Formula & Space group & System & Functional & Median free path of the heat carriers [nm] & v_median of heat-carrying phonons [km s⁻¹] & Median relaxation time τ of the heat carriers [ps] \\
\hline
Cs2Ni3S4 & Fmmm & 300 K & r²SCAN & 11 & 2.0 & 6.1 \\
Tb6OsI10 & P-1 & 600 K & r²SCAN+rVV10 & 15 & 1.3 & 10 \\